DFT results

Compound  Symmetry  Theory  Result
AuRbH<sub>2</sub>  R-3m  PBEsol  unit cell volume (hexagonal axes) 290.4 Å³; number of formula units Z 3
CdKRbSiS<sub>4</sub>  I-4  r²SCAN  unit cell volume (16 atoms) 432.6 Å³
TcFeF<sub>7</sub>  Cm  r2SCAN+U  unit cell volume 255.1 Å³; number of atoms in the cell 18
Ga6Al2NAs7  P3m1  GFN1-xTB (tight binding)  unit cell volume 351.6 Å³; number of atoms in the cell 16
LaSnSbO6  P312, trigonal  HSE06  unit cell volume 128.0 Å³; number of atoms in the cell 9; volume per atom 14.22 Å³
Sn<sub>3</sub>AuNi<sub>2</sub>Pd<sub>6</sub>  C2/m  MACE-MPA-0 (machine-learned potential)  unit cell volume 387.1 Å³; number of atoms in the cell 24; volume per atom 16.13 Å³
Nb<sub>2</sub>I<sub>3</sub>Br<sub>5</sub>  Cm  r2SCAN+rVV10  unit cell volume 637.4 Å³; number of atoms in the cell 20
Ru<sub>6</sub>ZrHf<sub>2</sub>Sc<sub>3</sub>  Immm  r²SCAN  unit cell volume 397.9 Å³; number of formula units Z 2
Ti<sub>2</sub>CoMnO<sub>6</sub>  R3  PET-OMat-S (machine-learned potential)  unit cell volume (hexagonal axes) 325.3 Å³; number of formula units Z 3; volume per atom 10.84 Å³
Ge<sub>2</sub>Sc<sub>2</sub>SeTe<sub>4</sub>  Cm  r²SCAN  unit cell volume (Z = 2) 512.3 Å³
SrPtIn2  Cmcm  r²SCAN  unit cell volume (16 atoms) 393.1 Å³
Nb2SCl3  C2/m  r²SCAN  unit cell volume (Z = 4) 545.8 Å³
BiPb<sub>3</sub>Cs<sub>3</sub>  Cm  r²SCAN  unit cell volume 712.5 Å³; number of formula units Z 2
CF5NS2  P-1  HSE06+D3  unit cell volume (18 atoms) 279.8 Å³
V<sub>2</sub>RbCsN<sub>4</sub>  F-43m  HSE06  unit cell volume 558.8 Å³; number of formula units Z 4
Al<sub>9</sub>Mo<sub>2</sub>Nb  Fmmm  r²SCAN  unit cell volume (Z = 4) 728.8 Å³; volume per atom 15.18 Å³